- xanthiosite (Ni3(AsO4)2) (space group P21/c): DFT-HSE06 magnitude of the largest Ni magnetic moment within atomic spheres 1.72 μ_B
- MgCoMnO4 (space group P2/m): DFT-HSE06 magnitude of the largest Mn magnetic moment within atomic spheres 2.69 μ_B, magnitude of the largest Co magnetic moment within atomic spheres 2.63 μ_B
- tetragonal Cs₂SrCuCl₆ (space group I4/mmm, tetragonal): DFT-HSE06 magnitude of the largest Cu magnetic moment within atomic spheres 0.70 μ_B
- tetragonal Ba₂CrSnO₆ (space group I4/mmm, tetragonal): DFT-HSE06 magnitude of the largest Cr magnetic moment within atomic spheres 1.72 μ_B
- hexagonal CeNiPH₂ (space group P6₃/mmc, hexagonal): DFT-HSE06 magnitude of the largest Ce magnetic moment within atomic spheres 0.93 μ_B, magnitude of the largest Ni magnetic moment within atomic spheres 0.24 μ_B
- WP4O12 (space group C2/m): DFT-HSE06 magnitude of the largest W magnetic moment within atomic spheres 0.93 μ_B
- CsKBiF6 (space group P-31c): DFT-HSE06 magnitude of the largest Bi magnetic moment within atomic spheres 0.15 μ_B, magnitude of the largest F magnetic moment within atomic spheres 0.12 μ_B
- MgMnGa2O6 (space group R3): DFT-HSE06 magnitude of the largest Mn magnetic moment within atomic spheres 2.67 μ_B
- monoclinic KAgFeBr₅ (space group C2/c, monoclinic): DFT-HSE06 magnitude of the largest Fe magnetic moment within atomic spheres 3.92 μ_B, magnitude of the largest Br magnetic moment within atomic spheres 0.13 μ_B
- BaDyFe4O7 (space group P1): DFT-HSE06 (remark: 4f moments left out) magnitude of the largest Fe magnetic moment within atomic spheres 3.77 μ_B, magnitude of the largest O magnetic moment within atomic spheres 0.22 μ_B
- Ba2Ag(BO3)2 (space group C2/m): DFT-HSE06 magnitude of the largest Ag magnetic moment within atomic spheres 0.45 μ_B
- monoclinic Sr₂CuPtO₆ (space group P2₁/c, monoclinic): DFT-HSE06 magnitude of the largest Cu magnetic moment within atomic spheres 1.00 μ_B, magnitude of the largest Pt magnetic moment within atomic spheres 0.43 μ_B, magnitude of the largest O magnetic moment within atomic spheres 0.26 μ_B
- orthorhombic Ce₃ReN₆ (space group Cmc2₁, orthorhombic): DFT-HSE06 magnitude of the largest Ce magnetic moment within atomic spheres 0.52 μ_B
- CoTa2O6 (space group P321): DFT-HSE06 magnitude of the largest Co magnetic moment within atomic spheres 2.62 μ_B
- triclinic Ca₂LaCu₂GaO₇ (space group P1, triclinic): DFT-HSE06 magnitude of the largest Cu magnetic moment within atomic spheres 0.68 μ_B
- triclinic KAg₂CuCl₆ (space group P1, triclinic): DFT-HSE06 magnitude of the largest Cu magnetic moment within atomic spheres 0.66 μ_B
- Sr6AlIr2O12 (space group C2/m): DFT-HSE06 magnitude of the largest Ir magnetic moment within atomic spheres 0.72 μ_B, magnitude of the largest O magnetic moment within atomic spheres 0.24 μ_B
- monoclinic Ca₂CoF₆ (space group P2₁/c, monoclinic): DFT-HSE06 magnitude of the largest Co magnetic moment within atomic spheres 2.62 μ_B
- trigonal Cs₃Na₂YF₉ (space group P3̄m1, trigonal): DFT-HSE06 magnitude of the largest F magnetic moment within atomic spheres 0.34 μ_B
- KCuPO4 (space group P21): DFT-HSE06 magnitude of the largest Cu magnetic moment within atomic spheres 0.77 μ_B
- trigonal PtRu₂O₆ (space group P3̄m1, trigonal): DFT-HSE06 magnitude of the largest Ru magnetic moment within atomic spheres 0.69 μ_B
- triclinic C₁₁H₁₀CuN₄O₅ (space group P1̄, triclinic): DFT-HSE06 magnitude of the largest Cu magnetic moment within atomic spheres 0.73 μ_B
- triclinic SrCaCu(PO₄)₂ (space group P1̄, triclinic): DFT-HSE06 magnitude of the largest Cu magnetic moment within atomic spheres 0.77 μ_B
- rhombohedral Rb₂MnZr₃O₈ (space group R3m, rhombohedral): DFT-HSE06 magnitude of the largest Mn magnetic moment within atomic spheres 4.18 μ_B
- botallackite (Cu₂(OH)₃Cl): DFT-HSE06 magnitude of the largest Cu magnetic moment within atomic spheres 0.78 μ_B
- In3VF6 (space group Pnnm): DFT-HSE06 magnitude of the largest V magnetic moment within atomic spheres 1.53 μ_B
- monoclinic ZnFeP₂O₇ (space group P2₁/c, monoclinic): DFT-HSE06 magnitude of the largest Fe magnetic moment within atomic spheres 3.47 μ_B
- triclinic Li₄CoFeO₆ (space group P1, triclinic): DFT-HSE06 magnitude of the largest Fe magnetic moment within atomic spheres 3.31 μ_B, magnitude of the largest Co magnetic moment within atomic spheres 0.90 μ_B, magnitude of the largest O magnetic moment within atomic spheres 0.17 μ_B
- CuHg2F8 (space group C2/m): DFT-HSE06 magnitude of the largest Cu magnetic moment within atomic spheres 1.16 μ_B, magnitude of the largest F magnetic moment within atomic spheres 0.15 μ_B
- rhombohedral Ag₆PbF₁₂ (space group R3̄, rhombohedral): DFT-HSE06 magnitude of the largest Ag magnetic moment within atomic spheres 0.23 μ_B
- double perovskite Ba₂NiWO₆: DFT-HSE06 magnitude of the largest Ni magnetic moment within atomic spheres 1.75 μ_B [experiment: ordered moment 2.3 μB (perovskite, for Ni, neutron diffraction)]
- AgNi2F6 (space group P42/mnm): DFT-HSE06 magnitude of the largest Ni magnetic moment within atomic spheres 1.74 μ_B, magnitude of the largest Ag magnetic moment within atomic spheres 0.63 μ_B